r²SCAN with HSE06 band edges gives S(N) in tetragonal CuCaN (No. 131) (remark: further charges may be stable) a (+/0) donor level above the valence band of 1.37 eV and a (+/0) donor level below the conduction band of 0.01 eV.
HSE06 gives monoclinic CrH2Br6 (No. 15) a max. abs. magnetic moment per Cr atom (within atomic spheres) of 2.91 μ_B.
PBEsol gives Sr4MgSe5 (I4/mmm) a ΔHf of -1.85 eV/atom.
MACE-MPA-0 (machine-learned potential) gives tetragonal PbAlBa2S6 (No. 123) a ΔHf of -0.94 eV/atom.
r²SCAN+rVV10 gives amorphous gallium-arsenic-selenium (24 at.% Ga, 34 at.% As and 42 at.% Se) (remark: a learned potential made the glass) a density of 4.739 g cm⁻³, a tensile modulus of 32.8 GPa, an average coordination number of 3.07, an average nearest-neighbor bond length of 2.454 Å and a formation energy per atom of -0.302 eV/atom.
PET-OMat-S (machine-learned potential) gives orthorhombic CoRuWSi3 (No. 25) a ΔHf of -0.24 eV/atom.
r²SCAN gives tetragonal Mg2ScSr (No. 123) a color coordinate L* of 76, a redness (a*) of -1, a CIELAB b* (+ yellow, − blue) of -3 and a chroma in the CIE L*a*b* colour space of 3.
r²SCAN gives monoclinic In2AlMgSr2 (No. 8) (uniaxially strained by +1.5% along [010]) a computed band gap of 0.00 eV.
PBEsol with spin–orbit coupling predicts that tetragonal GaHf2 (No. 140) has an electron-phonon resistivity at 300 K of 36.0 μΩ-cm.
r²SCAN+rVV10 gives rhombohedral NpOCl (No. 166) a VB1–VB2 splitting in the spin channel of the VBM of 0.00 eV.
PBEsol+U gives cubic TiZnH6 (No. 225) a mean atomic volume of 10.9 Å³/atom.
PET-OMat-S (machine-learned potential) predicts that Pb(Ag) in cubic CuAgYCa (No. 216) (1 of 8 replaced) has a ΔE_sub of -0.45 eV.
r²SCAN+rVV10 predicts that hexagonal YGa2(11-20) deposited on monoclinic Gd3BiO3(20-1) (remark: this method failed a lab check: work of separation) has a work of separation W_sep of 1.70 J/m^2.
r²SCAN+U predicts that monoclinic Cs2Ni(SO4)2·6H2O (No. 14) has an electron DOS effective mass of 15 m_0, an effective density of states for electrons at T = 300 K of 1.5e+21 per cm³, an energy difference from the first conduction band to the next with the same spin of 0.00 eV, an opposite-spin CB edge relative to the overall CB minimum of 0.63 eV, an effective mass of a hole (m*h) of 8.9 m_0 and a hole DOS mass mdh of 6.5 m_0.
r²SCAN gives Sr2IrAuAl4 (Amm2) a modulus of rigidity of 37.2 GPa, a tensile modulus of 92.7 GPa, a transverse contraction ratio of 0.24, a density of 6.16 g cm⁻³, a bulk modulus of 58.0 GPa and a universal anisotropy index (5G_V/GR + KV/KR − 6) of 0.82.
HSE06 predicts that La5Ge3P (P63/mcm) has a computed band gap of 0.00 eV.